Formula	Space group	Case	Method	Remark	Result
Au3Ag2In	Pmmn, no. 59	neutral gold on the silver site (Au_Ag), 24 atoms/cell	r2SCAN+D3(BJ)	-	density of states within about 0.4 eV of the Fermi level 0.258 states/eV per atom
MgNbFeCo	P4/nmm, no. 129	superlattice period 1 + 1	HSE03	-	density of states within about 0.4 eV of the Fermi level 0.150 states/eV per atom
Ti2AgAl3	P2/m	-	r²SCAN	-	density of states within about 0.4 eV of the Fermi level 0.478 states/eV per atom
antiperovskite Sc3InN	Pm-3m	-	r²SCAN	-	density of states within about 0.4 eV of the Fermi level 0.462 states/eV per atom
Sb4S3	R-3m, no. 166	-1.5% isotropic strain within the (0001) plane	r2SCAN+rVV10	-	density of states within about 0.4 eV of the Fermi level 0.101 states/eV per atom
MnCoPd2Ni8	P-1	+2.4% biaxial strain in the (001) plane, other dimensions held	HSE	-	density of states within about 0.4 eV of the Fermi level 0.246 states/eV per atom; spin polarisation near the Fermi level -14.47 %; largest spin moment on one atom 4.095 μB
Nb6AlSb	F4132, no. 210	superlattice period 2 + 2	HSE	-	density of states within about 0.4 eV of the Fermi level 0.973 states/eV per atom
TaMo3S4Te4	Pm	neutral Te vacancy (site 2 of 4), 24-atom cell	r²SCAN	-	density of states within about 0.4 eV of the Fermi level 0.202 states/eV per atom
WHf3O8	Immm, no. 71	-	v2-sregTM	-	density of states within about 0.4 eV of the Fermi level 0.511 states/eV per atom
HfZr3WC5	R3m, no. 160	niobium substitutional on hafnium (Nb_Hf), substitution level 1/4	HISS	doubtful: the cells may differ in a second way, such as a distortion that only some of them made, so their differences needn't come from the stated change	density of states within about 0.4 eV of the Fermi level 0.126 states/eV per atom
SrCaRh2Sn2	Imma, no. 74	-	HSE	-	density of states within about 0.4 eV of the Fermi level 0.490 states/eV per atom; energy of mixing from SrRhSn and CaRhSn in the P4/nmm structure 5.395 meV/atom
MgNi3	P-4m2, no. 115	neutral missing nickel atom (V_Ni) (16-fold site), 24 atoms/cell	GGA-PBEsol	-	density of states within about 0.4 eV of the Fermi level 1.058 states/eV per atom